DFT results

## Pt2CuZn(111) in No. 123, sites: 2
RPA, on RPBE's structures results
RPA adsorption energy of CO: -1.38 eV